Calculated properties

CSiO₄ in F4̄3m, #216
functional: SevenNet-0 (machine-learned potential)
cell volume: 328.5 Å³
number of formula units Z: 4
volume per atom: 13.69 Å³

alpha-cristobalite SiO2 in P41212
functional: PBE+D3(BJ)
volume of the conventional unit cell: 166.8 Å³
number of atoms in the cell: 12

NiSb2 in Pnnm
functional: TM
unit-cell volume (Z = 2): 122.3 Å³

AgCu in Fd3̄m, #227
functional: DFT (PBEsol)
conventional cell volume: 454.9 Å³
number of formula units Z: 16